Computed values

Calculations on Ba<sub>2</sub>AgGaS<sub>4</sub> [P2<sub>1</sub>/c] with r2SCAN+rVV10 yield a unit cell volume of 815.0 Å³ and a number of atoms in the cell of 32.

Calculations on Mg2SO4 [P2/c] with r2SCAN+D3(BJ) yield a unit cell volume of 208.9 Å³ and a number of formula units Z of 2.

Calculations on aluminium telluride (Al<sub>2</sub>Te<sub>3</sub>) [I4<sub>1</sub>md] with r2SCAN yield a unit cell volume (Z = 4) of 717.6 Å³.

Calculations on Na<sub>15</sub>W<sub>4</sub>O<sub>20</sub> [P-1] with r2SCANh yield a unit cell volume (78 atoms) of 956.3 Å³.

With PBEsol, we obtain for ThIrSi [P6<sub>3</sub>/mmc] a unit cell volume (Z = 2) of 121.2 Å³.

With HSE06, we obtain for Au<sub>2</sub>AgCu [Cmmm] a unit cell volume of 130.4 Å³, a number of atoms in the cell of 8 and a volume per atom of 16.30 Å³.

With rVV10, we obtain for InClBr<sub>2</sub> [P1] a unit cell volume of 241.5 Å³ and a number of formula units Z of 2.

With r2SCAN, we obtain for Mo<sub>4</sub>Ga<sub>20</sub>Te [I4/m] a unit cell volume of 888.0 Å³ and a number of formula units Z of 2.

Calculations on RbBaAl3Si [P4/nmm] with r2SCAN yield a unit cell volume (12 atoms) of 340.1 Å³.

Calculations on Ca<sub>2</sub>Ag<sub>4</sub>Zn<sub>5</sub> [Fmmm] with r2SCAN yield a unit cell volume of 858.4 Å³ and a number of formula units Z of 4.

Calculations on CaYSi<sub>4</sub> [I-4m2] with r2SCAN yield a unit cell volume (Z = 2) of 239.9 Å³.

With r2SCAN, we obtain for LuMgPO [R-3m] a unit cell volume (hexagonal axes) of 406.7 Å³, a number of formula units Z of 6 and a volume per atom of 16.95 Å³.

With RPBE, we obtain for titanium disilicide (TiSi<sub>2</sub>) [Immm] a unit cell volume of 86.53 Å³ and a number of formula units Z of 2.

Calculations on Pt<sub>8</sub>Si<sub>3</sub> [Pm-3m] with r2SCAN yield a unit cell volume of 174.5 Å³, a number of formula units Z of 1 and a volume per atom of 15.86 Å³.

With PET-OMAD-S (machine-learned potential), we obtain for Ti<sub>2</sub>RuMo [P4/mmm] a unit cell volume (4 atoms) of 58.69 Å³ and a volume per atom of 14.67 Å³.

Calculations on TiNb<sub>3</sub>W<sub>3</sub>Al [R3] with HSE06 yield a unit cell volume (hexagonal axes, 24 atoms) of 395.6 Å³.